Compound & Space group & Method & Result \\
\hline
MgZn2O3 & Cm & rigid-ion Morse (force field) & unit cell volume 282.5 Å³; number of atoms in the cell 24 \\
BaReO3 & P63mc, No. 186 & PET-OMAD-S (machine-learned potential) & unit cell volume 150.8 Å³; number of formula units Z 2 \\
Ti4NbRu & C2/m, No. 12 & DFT-r2SCAN & cell volume V 195.5 Å³; number of atoms in the cell 12 \\
sodium metaphosphate (NaPO3) & R-3c, No. 167 & DFT (LDA) & conventional cell volume (hexagonal axes, 30 atoms) 231.1 Å³; volume per atom 7.704 Å³ \\
RbCuInF6 & P312, No. 149 & DFT-r2SCAN & unit-cell volume 158.1 Å³; number of formula units Z 1; volume per atom 17.57 Å³ \\
YNiGe2 & Cmcm, No. 63 & SG4 & unit-cell volume 275.7 Å³; number of atoms in the cell 16 \\
rubidium telluride (Rb2Te) & P63/mmc, No. 194 & DFT-r2SCAN & unit cell volume (6 atoms) 256.7 Å³ \\
ScSn & Cmcm, No. 63 & WC & volume of the unit cell 184.2 Å³; number of atoms in the cell 8 \\
CaHg3Sn & I4mm, No. 107 & DFT-r2SCAN & unit cell volume (10 atoms) 266.9 Å³ \\
LuZnPO & R-3m, No. 166 & r2SCAN+rVV10 & volume of the unit cell (hexagonal axes, 24 atoms) 373.4 Å³ \\
AlB2-type holmium diboride & - & optB88-vdW & unit cell volume (Z = 1) 35.76 Å³; volume per atom 11.92 Å³ \\
TiMoRuPt & Pmmm, No. 47 & OFR2 & cell volume V 58.81 Å³; number of atoms in the cell 4 \\
zirconium germanate (ZrGeO4) & I-4m2, No. 119 & DFT-PBEsol & unit cell volume 149.5 Å³; number of atoms in the cell 12 \\
Nb2Si4C3Ge3 & P3m1, No. 156 & DFT-PBEsol & cell volume (12 atoms) 196.1 Å³; volume per atom 16.34 Å³ \\
CaGeH & R-3m & DFT-r2SCAN & unit cell volume (hexagonal axes, 18 atoms) 327.8 Å³; volume per atom 18.21 Å³ \\
WMoS2Te2 & P-6m2, No. 187 & PBE+D3(BJ) & unit cell volume (6 atoms) 122.1 Å³; volume per atom 20.35 Å³ \\